Rb(H2SeO3)(HSeO3) (P212121) by AM05 -> unit cell volume 710.9 Å³, number of formula units Z 4, volume per atom 14.81 Å³
tetragonal O₆Pb₂SnTi (P4/mmm) by LDA -> unit cell volume 125.0 Å³, number of formula units Z 1
cubic Co₅Zr (F-43m) by PBEsol -> unit cell volume 290.9 Å³, number of formula units Z 4, volume per atom 12.12 Å³
orthorhombic InLu₂N₃ (Immm) by PBE -> unit cell volume (Z = 2) 159.7 Å³
tetragonal Co₂Fe₂NiPt₃ (I4mm) by PBEsol -> unit cell volume (Z = 2) 200.8 Å³
zinc-blende boron phosphide (F-43m) by PBEsol -> unit cell volume (Z = 4) 92.38 Å³
orthorhombic LaPt (Cmcm) by PET-MAD (a learned potential that was trained on r2SCAN), at its own relaxed structure and not DFT's -> unit cell volume (Z = 4) 200.7 Å³, volume per atom 25.09 Å³
Ba16GdSc15O40 (P1) by r2SCAN -> unit cell volume 1143 Å³, number of atoms in the cell 72
tetragonal CoRu₂W (P4/mmm) by TM -> unit cell volume 52.90 Å³, number of atoms in the cell 4
cubic Lu₂NiS₄ (Fd-3m) by MS-PBEl (remark: not the ground state) -> unit cell volume (Z = 8) 1233 Å³
trigonal ordered Si₀.₅Ge₀.₅ (P3m1) by PBE -> unit cell volume (8 atoms) 175.3 Å³
LaInSe2 (R3m) by HSE06 -> unit cell volume (hexagonal axes, Z = 3) 389.0 Å³
tetragonal CsH₂KPd (I4mm) by r2SCAN -> unit cell volume (10 atoms) 246.2 Å³
RbLi2VO4 (I-42m) by PET-MAD-S 1.6 (machine-learned potential) -> unit cell volume 213.3 Å³, number of atoms in the cell 16
NbWMo2 (P4/mmm) by PBEsol -> unit cell volume (Z = 1) 63.55 Å³
triclinic C₁₄H₁₄N₄O₆ (P-1) by rVV10 -> unit cell volume 334.5 Å³, number of formula units Z 1
tetragonal LaRuSi (P4/nmm) by PET-OMAD-S (machine-learned potential) -> unit cell volume 125.3 Å³, number of formula units Z 2, volume per atom 20.88 Å³
Nb2TaVGe2 (Immm) by HSE06 -> unit cell volume (12 atoms) 193.1 Å³, volume per atom 16.09 Å³
tetragonal BaCoMnP₂ (I-4m2) by r2SCAN+rVV10 (remark: doubtful: the cells may be in different spin or electronic states, so their differences needn't come from the stated change) -> unit cell volume 177.1 Å³, number of formula units Z 2
trigonal C₆N₆OsZn₂ (P-31m) by r2SCAN -> unit cell volume 202.9 Å³, number of formula units Z 1, volume per atom 13.53 Å³
Mg5Zn4Al4 (I4/m) by r2SCAN -> unit cell volume (26 atoms) 469.8 Å³, volume per atom 18.07 Å³
hexagonal Sb₂Sc₃Te (P6₃/mmc) by r2SCAN+rVV10 -> unit cell volume 302.6 Å³, number of atoms in the cell 12, volume per atom 25.22 Å³
cubic Ag₃Al (Pm-3m) by EAM (force field) -> unit cell volume (4 atoms) 67.45 Å³
tetragonal Co₆NbTa (P4/mmm) by SevenNet-0 (machine-learned potential) -> unit cell volume 96.79 Å³, number of formula units Z 1